Computed values

BaSc2P2 (I4/mmm) by r²SCAN+rVV10 => net spin moment 0.00 Bohr magnetons per atom
SrTi4O8 (P-1) by r²SCAN+U => net spin moment 0.00 Bohr magnetons per atom
GeTa2Te4 (P21/c) by r²SCAN+rVV10 => net spin moment 0.00 Bohr magnetons per atom
LiPt8P2 (C2/m) by r²SCAN => net spin moment 0.00 Bohr magnetons per atom
YCo2GeAs (Fmm2) by GGA-PBEsol => net spin moment 0.23 Bohr magnetons per atom
RuSnSi2As5 (Pca21) by r²SCAN+rVV10 => net spin moment 0.00 Bohr magnetons per atom
Eu3GaP3 (Cmce) by r²SCAN+rVV10 => net spin moment 2.99 Bohr magnetons per atom
TiTaCo2Ir2Zn2 (P-4m2) by r²SCAN => net spin moment 0.00 Bohr magnetons per atom
Rb3MnO4 (I-42m), under an applied pressure of 2 GPa by DD-r²SCANH => net spin moment 0.25 Bohr magnetons per atom
FeSnPb (Ima2), keeping the RuSnPb lattice by GGA-PBEsol => net spin moment 0.65 Bohr magnetons per atom
Li3As (P63/mmc) by HSE => net spin moment 0.00 Bohr magnetons per atom
CaCr2F12 (P-1) by r²SCAN+U+rVV10 => net spin moment 0.13 Bohr magnetons per atom